First-principles data

We ran r²SCAN on AcPtSnO6 (No. 163) and found that its calculated energy gap for the semiconducting spin direction is 3.12 eV.
When Na4ThNp3S8 (No. 166) is calculated with r²SCAN, the calculated energy gap for the semiconducting spin direction is 3.29 eV.
When Ag3AmSe3 (No. 148) is calculated with r²SCAN, the calculated energy gap for the semiconducting spin direction is 1.34 eV.
When Mn3CrSe6 (No. 148) is calculated with r²SCAN, the calculated energy gap for the semiconducting spin direction is 1.17 eV.
When Sr8CoFe7O24 (No. 221) is calculated with r²SCAN+U, the calculated energy gap for the semiconducting spin direction is 0.39 eV.
We ran r²SCAN on Mn3Co4Si (No. 139) and found that its calculated energy gap for the semiconducting spin direction is 1.11 eV.
We ran r²SCAN+U on NiMn3(PO4)4 (Pm) and found that its calculated energy gap for the semiconducting spin direction is 3.46 eV.
We ran r²SCAN on Li14Cr2N8H (P-3) and found that its calculated energy gap for the semiconducting spin direction is 3.05 eV.
When Rb6KO4 (No. 186) is calculated with r²SCAN+rVV10, the calculated energy gap for the semiconducting spin direction is 2.53 eV.
We ran r²SCAN+U on BaAcMnO4 (No. 107) and found that its calculated energy gap for the semiconducting spin direction is 3.58 eV.